Calculated properties

formula  space group  system  method  remark  result
Ca2GeP2(100) slab  Cmc2_1  7.6 Å film  HSE06  -  surface electron affinity 2.48 eV
CHf6N2  P-31m  -  r²SCAN+SOC  -  volume 15.7 Å³ per atom
Mo2NiP(11-2) slab  P2_1/m  no spin  r²SCAN  -  work function 4.63 eV
amorphous GeO2  -  F on O's site  HSE06  this method missed its lab check; a learned potential made the glass; often inside a band  standard deviation over sites of the vertical level above valence band (charge 0 to -1) 0.14 eV
BrSbTe  P3m1  -  HSE06+D3  -  calculated band gap 1.34 eV
SrNiF4  P21/c  -  r²SCAN+U  -  electron density of states mass 16 m_e; effective density of conduction states at 300 K 1.6e+21 per cm³; distance to the next conduction band of its spin 0.00 eV; hole mass 16 m_e; hole density of states mass 20 m_e; effective density of valence states at 300 K 2.3e+21 per cm³
AlAs4Ga3Mg4O4  P1  -  r²SCAN  -  mean distance from Al to its nearest neighbour 1.820 Å
K2GdIrO6  Fm-3m  -  r²SCAN  -  colour CIELAB (L*) 68; colour CIELAB (a*) -10; colour CIELAB (b*) 5; colour CIELAB (C*) 11
Ni2Y5  C2/c  -  PBEsol  -  density 5.46 g/cm³; energy above competing phases 5 meV/atom; states at Fermi level 1.24 per eV per atom
HgZnSe2  Pna21  (100) surface, ending in HgZnSe2 over HgZnSe2, from the bulk band edges  HSE06  -  surface electron affinity 4.96 eV
C6H12CaCoO12  C2/c  -  r²SCAN+U+rVV10  -  field gradient Vzz (Ca) -1.73 ×10²¹ V/m²; field gradient's asymmetry (Ca) 0.36; quadrupole coupling size (Ca) 1.71 MHz; highest NQR line (Ca) 0.361 MHz; field gradient Vzz (Co) -10.7 ×10²¹ V/m²; field gradient's asymmetry (Co) 0.84
CaPd2Zn4  P4_2/mnm  -  r²SCAN  -  volume 16.8 Å³ per atom
Ho2HfS5  Pnma  at 300 K  r²SCAN  -  lattice thermal conductivity 3.1 W/(m K); isotopically pure lattice thermal conductivity 3.1 W/(m K); lattice thermal conductivity in 100 nm grains 2.0 W/(m K); lattice thermal diffusivity 1.6 mm²/s; isochoric heat capacity 1.90 MJ/(m³ K); heat capacity weighted anharmonic linewidth percent of frequency 1.9
Ba3O9OsRu2  R-3m  -  r²SCAN  -  states at Fermi level with spin-orbit coupling 0.36 per eV per atom
CaI4Sr  P2/m  +1% biaxial strain in the (100) plane  rev-vdW-DF2  -  lowest optical phonon at the zone centre (negative if imaginary) 35.19 cm⁻¹
Co8Y3Zr  R3m  -  r²SCAN  -  energy of formation -0.10 eV per atom
N4Sc4Ti  I4/m  -  r²SCAN  -  bulk modulus 177 GPa
Pm-3m LaSn3(110) on I4/mcm Co2B(101)  -  -  r²SCAN+rVV10  -  work of separation 2.73 J/m²; shortest distance across 2.39 Å; contact potential -0.33 eV
Au2BaGeS4  C222_1  at 300 K  r²SCAN  -  frequency below which heat is carried (50%) 29 cm-1; frequency below which heat is carried (90%) 71 cm-1
Co2NiRh(110) slab  P4mm  3.6 Å film  rMS-RPBEl  -  work function 4.47 eV
AgCl6CrTl  C2  -  HSE06  -  sizes of the largest moments within atomic spheres (Cr) 2.74 μB; sizes of the largest moments within atomic spheres (Ag) 0.40 μB; sizes of the largest moments within atomic spheres (Cl) 0.12 μB
ScCuZn2  Fm-3m  -  r²SCAN  -  volume 14.9 Å³ per atom
orthorhombic Ge2ON2(100) with an orthorhombic SrCO3(001) overlayer  -  -  r²SCAN+rVV10  -  work of separation 0.619 J/m²; shortest distance across 2.41 Å; interface dipole -2.59 eV
DyKO4Si  Pnma  neutral O vacancy defect  r²SCAN  4f moments left out  change of the net moment by a vacancy 0.00 μB
AuBa5OP2  Cmc2_1  -  r²SCAN+rVV10  metallic, and in good metals electrons carry most of the heat  bulk over shear modulus 2.82; longitudinal sound speed 2.96 km/s; transverse sound speed 1.45 km/s; mean sound speed 1.63 km/s; Debye temperature 155 K; minimum lattice thermal conductivity 0.33 W/(m K)
Sr2TiO3F2  P4/nmm  Li on Sr's site, site 2c at 0.25 0.25 0.4, in the growth that favours it most  r²SCAN with HSE06 band edges  further charges may be stable  formation energy with Fermi level at valence band top (charge -1) 1.36 eV
Ba2Bi3  Pnna  -  r²SCAN+rVV10  -  plasma frequency 2.56 eV; rms Fermi velocity 5.70 ×10⁵ m/s; resistivity times mean free path 46.0 ×10⁻¹⁶ Ω m²; lowest plasma frequency 1.15 eV; highest plasma frequency 3.05 eV; resistivity times mean free path along best axis 33.2 ×10⁻¹⁶ Ω m²
C10H8Dy2N4O14S  C2/c  O vacancy defect, site 8f at 0.24 0.4 0.68  r²SCAN+rVV10 with HSE06 band edges  further charges may be stable; 4f levels left out  transition level above valence band (+2/0) 1.75 eV; transition level below conduction band (+2/0) 2.77 eV
C12H12NaO12Tb  C222_1  -  r²SCAN+rVV10  -  electron mass (along c) 1.9 m_e; electron mass (along a) 3.2 m_e
BNdNi4  P6/mmm  -  r²SCAN  -  energy of formation -0.40 eV per atom
CuCd2GaTe4  I-42m  -  DD-r²SCANH with spin-orbit coupling  -  calculated band gap 1.14 eV
Fe3GaGe2  P6/mmm  -  r²SCAN  -  mean Bader basin volume (Fe) 11.7 Å³; mean Bader basin volume (Ga) 17.3 Å³; mean Bader basin volume (Ge) 17.3 Å³